Formula & Space group & Theory & Result \\
\hline
V3CrPt12 & P4/mmm & r²SCAN & nearest-neighbour bond length d(V–Pt) 2.70 Å; NN Pt–Pt separation 2.74 Å; nearest-neighbour bond length d(Cr–Pt) 2.75 Å \\
CoTeBr & R3m & r2SCAN+rVV10 shifted to the HSE06 gap & refractive index at 589 nm (E ⊥ c) 3.54; n (E ∥ c, λ = 589 nm) 2.87 \\
MnPd3Ga & C2/c & r²SCAN & K_0 155 GPa \\
Ba2LaAlS5 & Cmc21 & r2SCAN+rVV10 & La-site V_zz 4.73 ×10²¹ V/m²; (V_xx − V_yy)/V_zz at the La site 0.03; La quadrupolar coupling magnitude 23.6 MHz; maximum lanthanum nuclear quadrupole resonance (NQR) frequency 5.05 MHz; Al-site V_zz -2.12 ×10²¹ V/m²; (V_xx − V_yy)/V_zz at the Al site 0.33 \\